First-principles data

* Na2BaSnTe4 (I-42m): r2SCAN+rVV10 bulk over shear modulus 3.29, longitudinal sound speed 2.68 km/s, transverse sound speed 1.25 km/s, mean sound speed 1.40 km/s, Debye temperature 130 K, minimum lattice thermal conductivity 0.28 W/(m K)
* Ni2Rh2Zn (C2/m): r2SCAN meta-GGA (remark: metallic, and in good metals electrons carry most of the heat) bulk over shear modulus 2.48, longitudinal sound speed 5.54 km/s, transverse sound speed 2.83 km/s, mean sound speed 3.18 km/s, Debye temperature 408 K, minimum lattice thermal conductivity 1.2 W/(m K)
* Sc3TiC2Se2 (P3m1, trigonal): r2SCAN meta-GGA (remark: metallic, and in good metals electrons carry most of the heat) bulk over shear modulus 1.39, longitudinal sound speed 7.35 km/s, transverse sound speed 4.46 km/s, mean sound speed 4.93 km/s, Debye temperature 588 K, minimum lattice thermal conductivity 1.5 W/(m K)
* Ca8P5Se (I-4, tetragonal): r2SCAN meta-GGA (remark: metallic, and in good metals electrons carry most of the heat) bulk over shear modulus 1.70, longitudinal sound speed 5.80 km/s, transverse sound speed 3.33 km/s, mean sound speed 3.70 km/s, Debye temperature 382 K, minimum lattice thermal conductivity 0.84 W/(m K)
* SrCaMo2O8 (I-4m2, tetragonal): r2SCAN meta-GGA bulk over shear modulus 2.78, longitudinal sound speed 5.22 km/s, transverse sound speed 2.57 km/s, mean sound speed 2.89 km/s, Debye temperature 342 K, minimum lattice thermal conductivity 0.91 W/(m K)
* YPt2Al5 (Immm, orthorhombic): r2SCAN meta-GGA (remark: metallic, and in good metals electrons carry most of the heat) bulk over shear modulus 2.06, longitudinal sound speed 5.22 km/s, transverse sound speed 2.83 km/s, mean sound speed 3.16 km/s, Debye temperature 360 K, minimum lattice thermal conductivity 0.89 W/(m K)
* La4Mg7Si6 (C2/m): r2SCAN meta-GGA (remark: metallic, and in good metals electrons carry most of the heat) bulk over shear modulus 1.34, longitudinal sound speed 5.80 km/s, transverse sound speed 3.55 km/s, mean sound speed 3.92 km/s, Debye temperature 408 K, minimum lattice thermal conductivity 0.88 W/(m K)
* SrCa2Ga3 (Cmmm, orthorhombic): r2SCAN meta-GGA (remark: metallic, and in good metals electrons carry most of the heat) bulk over shear modulus 1.55, longitudinal sound speed 4.21 km/s, transverse sound speed 2.48 km/s, mean sound speed 2.75 km/s, Debye temperature 277 K, minimum lattice thermal conductivity 0.58 W/(m K)